Calculated properties

formula; space group; method; result
IrPtNi2Si4; Pm; DFT (PBEsol); "unit cell volume 106.2 Å³; number of formula units Z 1"
intermetallic Pd₃CuZn₂; P4/mmm, no. 123; r2SCAN+rVV10; "unit cell volume 80.76 Å³; number of atoms in the cell 6"